{"compound": "O6SrTa2", "space_group": "P-31m, no. 162", "system": "conduction electrons", "method": "HSE06 + SOC", "thermopower at 900 K for a doping level of 1e+18 cm⁻³ [μV K⁻¹]": -852, "thermopower at 900 K for a doping level of 1e+19 cm⁻³ [μV K⁻¹]": -653, "thermopower at 900 K for a doping level of 1e+20 cm⁻³ [μV K⁻¹]": -456, "thermopower at 900 K for a doping level of 1e+21 cm⁻³ [μV K⁻¹]": -262}
{"compound": "I6NbSn", "space_group": "C2/m, no. 12", "method": "r²SCAN+rVV10", "formation energy [eV per atom]": -0.5}
{"compound": "D03 Fe3Ge", "system": "(110) surface", "method": "r²SCAN", "workfunction [eV]": 4.6}
{"compound": "Cu4MgMn", "space_group": "F-43m, no. 216", "method": "r²SCAN", "Bader volume averaged over Mg sites [Å^3]": 5.8, "Bader volume averaged over Mn sites [Å^3]": 14.9, "Bader volume averaged over Cu sites [Å^3]": 15.1}
{"compound": "CrTi5", "space_group": "P4/mmm, no. 123", "method": "PBEsol", "lowest optical phonon frequency at Γ (imaginary shown as negative) [cm-1]": 76.64}
{"compound": "CuRh2Sr3", "space_group": "R-3c, no. 167", "method": "r²SCAN", "wavelength of the reflectance dip [nm]": 410, "reflectance R(λ_dip) [%]": 40}
{"compound": "AlCN2Ti4", "space_group": "P6_3/mmc, no. 194", "method": "r²SCAN", "T_c (μ* = 0.10) [K]": 3.2, "T_c (μ* = 0.16) [K]": 0.69}
{"compound": "C8H8N4S", "space_group": "P-1, no. 2", "method": "r²SCAN+rVV10", "m_e* at 8° from c [mₑ]": 5.3, "effective mass of electrons at an angle of 15° to the crystallographic b axis [mₑ]": 8.7, "effective mass of electrons at an angle of 7° to the normal of the (100) plane [mₑ]": 11}